BaSn2Te3 (C2/c) by PET-OMat-S (machine-learned potential) -> G_H 12.33 GPa, E_VRH 31.83 GPa, Poisson's ratio (Hill) 0.291, isotropic aggregate V_P 2.745 km/s, transverse sound velocity v_t of the polycrystalline aggregate 1.492 km/s, θ_D from elastic constants 147.6 K
Y11Mg9Ni4 (Cmmm) by DFT (r2SCAN) -> volume magnetization μ_0M 0.022 T, spin polarization at the Fermi level 2 %
K2Tl3InBr6 (C2/m) by r2SCAN+rVV10 -> average net Bader charge per K atom 0.84 e, average net Bader charge per Tl atom 0.67 e, average net Bader charge per In atom 0.72 e, average net Bader charge per Br atom -0.73 e
Sr4LaMn5O15 (C2/m) by r2SCAN+U -> elastic constant C44 117 GPa, elastic constant C55 123 GPa, elastic constant C66 125 GPa, elastic constant C15 2.8 GPa, elastic constant C25 -6.5 GPa, elastic constant C35 -8.9 GPa
Co3PtAl2 (Cm) by optB88-vdW -> magnetization M 0.31 μB per atom
YPdSb2 (P4/nmm) by DFT (r2SCAN) -> real part of the dielectric function at 633 nm -5.0, imaginary part of the relative permittivity at 633 nm 9.6
SrAgAuSn2 (I-4m2) by DFT (r2SCAN) -> interband ε_2 averaged over 800–2500 nm 12
Zr4BN3 (R-3m), spin-orbit: if heavy by r2SCAN with the coupling to phonons -> Sommerfeld coefficient γ (r2SCAN, SOC-corrected where applicable) 9.40 mJ/(mol K²)
La6AmO12 (R-3) by r2SCAN shifted to the HSE06 gap -> computed energy difference ΔE (absorption onset minus band gap) 0.19 eV, energy at which direct absorption first reaches 10 per micrometre 3.92 eV, direct-transition absorption coefficient α(589 nm) 0.0072 per μm, maximum theoretical PV efficiency for a 0.5-micrometer-thick absorber (direct absorption only) 17.5 %
Rb2CuAgZn2Se4 (C2/m) by r2SCAN+D3(BJ)-ATM -> atomic volume 26.2 A^3/atom
La8CuAl2 (C2/m) by DFT (r2SCAN) -> average net Bader charge per La atom 0.62 e, average net Bader charge per Cu atom -1.65 e, average net Bader charge per Al atom -1.64 e
CaPd2Si2 (I4/mmm) by DFT (r2SCAN) -> color coordinate L* 81, a* coordinate in CIELAB color space 2, CIELAB b* (+ yellow, − blue) 15, metric chroma C*_ab 15
Sc2Si2O7(111)–TiN(001) interface by r2SCAN+rVV10 with HSE06 band edges -> electron injection barrier 1.15 eV
Cu3Zn2Ga (Cmmm) by DFT (r2SCAN) -> ε_2^inter(0.5 eV) 31, ε_2^inter(0.75 eV) 13, ε_2^inter(1 eV) 5.0, ε_2^inter(1.25 eV) 6.0, ε_2^inter(1.5 eV) 8.5, ε_2^inter(2 eV) 13
(101)-oriented LaMg4Rh surface (Pmma), terminated by a half layer of Mg over La by DFT (r2SCAN) -> perpendicular relaxation of the outermost magnesium atoms away from the slab's central plane -0.23 Å
Lu2Ge2O7 (P-1), Ge_i defect by r2SCAN with HSE06 band edges -> zero-phonon line for hole capture in charge state 0 3.13 eV, lattice reorganization energy λ (h⁺ capture, initial q = 0) 1.38 eV, average phonon energy for hole capture in charge state 0 43 meV, classical barrier for nonradiative hole capture in charge state 0 0.55 eV, luminescence peak if a centre of charge 0 captures a hole radiatively 1.74 eV, luminescence band width at room temperature for capture of a hole by the defect with charge 0 0.70 eV